{"formula": "La2Co2Te (lanthanum cobalt telluride)", "sg": "P63/mmc", "xc": "r2SCAN", "calculated E_gap [eV]": 0.0}
{"formula": "Ta-Pt compound TaPt3", "sg": "I4/mmm", "xc": "AM05", "calculated E_gap [eV]": 0.0}
{"formula": "Hg2In2ThI6 (mercury indium thorium iodide)", "sg": "C2/m", "xc": "r2SCAN+rVV10", "calculated E_gap [eV]": 2.2}
{"formula": "La-Ir-Ni compound La2Ir2Ni", "sg": "C2/m", "xc": "PBEsol+DMFT", "calculated E_gap [eV]": 0.0}